Task: estimate the PBE+D3 result for rock-salt europous oxide.
Answer: unit cell volume (8 atoms) 125.9 Å³